{"compound": "FeScF6", "space_group": "Fm-3m", "method": "r2SCAN+U shifted to the HSE06 gap", "direct-transition absorption onset at α = 10 × 10⁴ cm⁻¹ [eV]": 6.26, "optical absorption coefficient for vertical transitions at a wavelength of 589 nm [per μm]": 0.00, "ideal PCE at 0.5 μm absorber thickness (direct transitions only) [%]": 0.0}